DFT results

Within isotropic Eliashberg theory in r2SCAN, Ba₅YO₆ (C2/m) is found to have a r2SCAN superconducting transition temperature from isotropic Eliashberg theory including any spin-orbit correction of 0.0 K.